Simulation summary

Crystal; Symmetry; Functional; r2SCAN superconducting transition temperature from isotropic Eliashberg theory [K]
hafnium diarsenide; #62; isotropic Eliashberg theory in r²SCAN; 0.0